First-principles data

When orthorhombic perovskite terbium cobaltite is calculated with r2SCAN+U, the single-axis rms displacement u_rms (Tb, 0 K) is 0.030 angstrom, the single-axis rms displacement u_rms (Co, 0 K) is 0.032 angstrom and the single-axis rms displacement u_rms (O, 0 K) is 0.051 angstrom.